Computed values

- Gd2S3 (Pnma): r2SCAN energy above hull 0.0 meV/atom, cohesive energy 5.73 eV/atom, density 6.13 g/cm³; vs lab value: density = 6.19 g/cm³ (orthorhombic)
- NaNbRb2Te4 (#121): r2SCAN+rVV10 energy above hull 35 meV/atom, cohesive energy 3.35 eV/atom, density 4.41 g/cm³, formation energy with spin-orbit coupling -0.900 eV/atom